First-principles data

With GGA-PBEsol, we obtain for β-AgGaO₂ (remark: doubtful: the gap is so narrow that the bands may be inverted) a hole mass (harmonic mean over directions) of 6.346 m_e.
Calculations on Cs₃SbTe₃ [R3m, no. 160] with r2SCAN+rVV10 yield a hole mass (harmonic mean over directions) of 1.203 m_e.
With r2SCAN meta-GGA, we obtain for Ca₄AsTe₂Cl [I4/mmm, no. 139] a hole mass (harmonic mean over directions) of 0.742 m_e.
Calculations on Y₂LaScS₆ [C2/m, no. 12] with r2SCAN meta-GGA yield a hole mass (harmonic mean over directions) of 0.522 m_e.
Calculations on In₂GaAl₂Sb₅ [Imm2, no. 44] with r2SCAN meta-GGA yield a hole mass (harmonic mean over directions) of 0.109 m_e.
With r2SCAN+D3(BJ), we obtain for Zr₂TiS₃H₃I₃ [Cm, no. 8] a hole mass (harmonic mean over directions) of 1.173 m_e.
With r2SCAN meta-GGA, we obtain for CuHg₂BS₄ [I4̄, no. 82] a hole mass (harmonic mean over directions) of 0.249 m_e.
Calculations on K₂PtI₆ [P4/mnc, no. 128] with rSCAN yield a hole mass (harmonic mean over directions) of 0.929 m_e.
Calculations on Ag₄Zn₂SiGeSe₄Te₄ [C2, no. 5] with r2SCAN meta-GGA yield a hole mass (harmonic mean over directions) of 0.248 m_e.
Calculations on NaBaBi [F4̄3m, no. 216] with GGA-PBEsol (remark: doubtful) yield a hole mass (harmonic mean over directions) of 0.899 m_e.
Calculations on Lu₃AlC₂F₄ [Cm, no. 8] with r2SCAN+D3(BJ) (remark: doubtful) yield a hole mass (harmonic mean over directions) of 0.999 m_e.
With r2SCAN+D3(BJ), we obtain for C₆H₄ClNO [P2₁, no. 4] (pressurized to 1.5 GPa) (remark: doubtful) a hole mass (harmonic mean over directions) of 4.816 m_e.